DFT results

DFT (r2SCAN) run on LaHf4Mo2 (C2/m) finished: formation energy = 0.00 eV/atom
r2SCAN+U run on Cl6NpSn (R-3) finished: formation energy = -1.71 eV/atom
r2SCAN+SOC run on ZnZr3Ti2 (P4/mmm) finished: formation energy = -0.05 eV/atom
DFT (r2SCAN) run on HfN (P63/mmc) finished: formation energy = -1.87 eV/atom; vs experimental value: HfN (B1, Fm-3m): formation enthalpy = -88.2 kcal/mol (298 K)
r2SCAN+rVV10 run on KSnSb (P63mc) finished: formation energy = -0.43 eV/atom
RPA@PBEsol run on MoCo2Ni (P4/mmm) (remark: doubtful: it includes the strain energy of another functional's geometry) finished: formation energy = 0.11 eV/atom
r2SCAN+rVV10 run on InO3Sb (C2) finished: formation energy = -1.63 eV/atom
DFT (r2SCAN) run on ThCr2Si2-type As2BaPd2 finished: formation energy = -0.83 eV/atom
r2SCAN+U run on AsNiO3 (P1) finished: formation energy = -1.34 eV/atom
r2SCAN+rVV10 run on SrEuAsBr (R3m) finished: formation energy = -1.83 eV/atom
optPBE-vdW run on BaMgNi5P2 (P4/mmm) (remark: doubtful: it includes the strain energy of another functional's geometry) finished: formation energy = -0.56 eV/atom
DFT (r2SCAN) run on clinocervantite (O2Sb) finished: formation energy = -1.50 eV/atom; vs experimental value: Sb2O4 (phase not stated): formation enthalpy = -213 kcal/mol (298 K)
DFT (PBEsol) run on GeS4Sc2 (Cmme) (remark: doubtful: it relaxed to a cell whose proportions differ from the given one's by over 8%) finished: formation energy = -1.40 eV/atom
r2SCAN+rVV10 run on Br2DyH (R3m) finished: formation energy = -1.77 eV/atom
DFT (r2SCAN) run on Pd5TaZn4 (P4/mmm) finished: formation energy = -0.53 eV/atom
DFT (LDA) run on Cr2AlC MAX phase (P63/mmc) finished: formation energy = -0.24 eV/atom
DFT (r2SCAN) run on Ga4S7Sr (Pmn21) finished: formation energy = -1.10 eV/atom
DFT (r2SCAN) run on Hf3N12Sc8Ta (P63/mmc) finished: formation energy = -2.10 eV/atom
DFT (PBEsol) run on Ga4AlP2As3 (Imm2) finished: formation energy = -0.37 eV/atom
LAK run on ordered AuIn0.5Al0.5SSe (C2) (remark: doubtful: it includes the strain energy of another functional's geometry) finished: formation energy = -0.64 eV/atom
DFT (r2SCAN) run on Al3BO6 (P-1) finished: formation energy = -3.00 eV/atom
MACE-MPA-0 (machine-learned potential) run on ordered CsK0.5Rb0.5S (P-4m2) finished: formation energy = -1.00 eV/atom
PET-OMat-S (machine-learned potential) run on Co2MnNi (P4/mmm) finished: formation energy = 0.01 eV/atom
DFT (r2SCAN) run on Be2Hg2MgS5 (Imm2) finished: formation energy = -0.83 eV/atom
WC run on Cu8In5Ni (Amm2) (remark: doubtful: it includes the strain energy of another functional's geometry) finished: formation energy = 0.09 eV/atom
r2SCAN+rVV10 run on Ni2SbSn (Pmma) finished: formation energy = -0.27 eV/atom
r2SCANh run on Chevrel-phase MgMo3Se4 (P-1) finished: formation energy = -0.83 eV/atom
DFT (r2SCAN) run on FeGa2La6 (P-62m) finished: formation energy = -0.28 eV/atom
r2SCAN+U run on La11O26V4 (P-1) finished: formation energy = -3.46 eV/atom
DFT (r2SCAN) run on AgTa2Te4 (Pm) finished: formation energy = -0.34 eV/atom
rSCAN run on FLi2O2Rh (P-3m1) (remark: doubtful: it includes the strain energy of another functional's geometry) finished: formation energy = -1.94 eV/atom
DFT (r2SCAN) run on La4OSn2 (I4/mmm) finished: formation energy = -1.49 eV/atom